DFT results

* RhRu3 (space group Pmmn, no. 59): r2SCAN energy above the hull (EAH) 13 meV/atom, crystal binding energy relative to isolated atoms 6.08 eV per atom, density of states at the Fermi level 0.88 per eV per atom, Sommerfeld parameter γ from the bare DOS at E_F 8.32 mJ/(mol K²), mass per unit volume 12.46 g/cc
* Al3Au2RhZr2Hf (space group Amm2, no. 38): r2SCAN energy above the hull (EAH) 0.0 meV/atom, crystal binding energy relative to isolated atoms 5.35 eV per atom, density of states at the Fermi level 0.42 per eV per atom, Sommerfeld parameter γ from the bare DOS at E_F 8.91 mJ/(mol K²), mass per unit volume 9.65 g/cc, E_form (SOC) -0.844 eV per atom